Computed values

With r2SCAN, we obtain for ZrCo4P2 in P42/mnm a unit cell volume of 167.7 Å³ and a number of atoms in the cell of 14.
Calculations on Ca1 Cs1 Rb1 Se4 Th1 in P2/m with PET-MAD-S 1.6+D3(BJ) (machine-learned potential) yield a unit cell volume of 263.4 Å³, a number of atoms in the cell of 8 and a volume per atom of 32.93 Å³.
Calculations on BeSiB2P4 in I-4 with r2SCAN yield a unit cell volume (Z = 2) of 224.2 Å³.
With PBEsol, we obtain for Cu1 O4 Sc2 in I4/mmm a unit cell volume (14 atoms) of 146.2 Å³.
With r2SCAN, we obtain for Bi1 O6 Ru1 Ti1 in P312 a unit cell volume (Z = 1) of 113.9 Å³ and a volume per atom of 12.65 Å³.
Calculations on Ag1 Bi1 Br6 Cs2 in Fm-3m with optB86b-vdW yield a unit cell volume (Z = 4) of 1431 Å³ and a volume per atom of 35.77 Å³.
With TM, we obtain for Ag1 As1 Sr1 in P63/mmc a unit cell volume (6 atoms) of 145.1 Å³.
With HSE06+D3(BJ), we obtain for Hf1 S5 Se1 Sn2 in P3m1 a unit cell volume (9 atoms) of 198.6 Å³.